NTi was studied in r²SCAN, where its calculated band gap E$_g$ equals 0.00 eV. As measured, NTi (Fm-3m) has a band gap of 0 eV (rock-salt (B1), a metal, no gap).
Within r²SCAN, K3PdRh3O8 (R-3m) is found to have a heat of formation of -1.18 eV/atom.
Li$_3$Se$_4$Ta (I-42m, #121) was studied in PET-OMAD-S (machine-learned potential), where its average volume per atom equals 24.6 Å³ per atom.
AmB$_2$Ba$_2$O$_6$ (C2/m, #12) was studied in r²SCAN, where its ⟨V$_{Bader}$⟩(Ba) equals 23.6 Å^3, its ⟨V$_{Bader}$⟩(Am) equals 20.3 Å^3, its ⟨V$_{Bader}$⟩(B) equals 1.7 Å^3 and its ⟨V$_{Bader}$⟩(O) equals 15.3 Å^3.
BeTe$_2$Zn (R3m, #160) (biaxially strained by +2.4% in the (0001) plane) was studied in r²SCAN, where its strain perpendicular to the (0001) plane equals -1.124 %.
Within PBEsol, Li substituting for Cu (next to 10 Cu and 2 Rh) in RhCu8 (I4/mmm) (1 in 24) is found to have an energy of substitution of -0.18 eV.
Within r2SCAN+rVV10, a (001) slab of GaSb$_2$Te (P4/mmm, #123) is found to have an electron work function of 4.52 eV.
A (010) slab of HKO (P2$_1$/c, #14) (3.9 Å thick film) was studied in r2SCAN+rVV10, where its surface IP equals 4.36 eV.
chalcopyrite GeMgP$_2$ ([001] axis strained uniaxially by +1.6%) was studied in HSE06, where its calculated band gap E$_g$ equals 2.25 eV. Experimentally, unstrained GeMgP2 (sphalerite, F-43m) has a band gap of 2.0 eV.
C$_{14}$H$_{14}$N$_4$O$_4$ (P-1, #2) was studied in PET-MAD-S 1.6+D3(BJ) (machine-learned potential), where its lowest optical phonon frequency at Γ (imaginary shown as negative) equals 56.10 1/cm.
Within r²SCAN, AgLaO$_8$Se$_2$ (P-1, #2) is found to have a mean atoms-in-molecules (AIM) charge on Ag of 0.79 e, a mean atoms-in-molecules (AIM) charge on La of 2.33 e, a mean atoms-in-molecules (AIM) charge on Se of 2.97 e and a mean atoms-in-molecules (AIM) charge on O of -1.13 e.
Within r2SCAN+rVV10, R3m MoS$_2$ (0001) covered by Fm-3m ErAs (100) is found to have a shortest interatomic distance across the interface of 3.42 angstrom and a dipole-induced potential shift at the interface of -0.54 eV.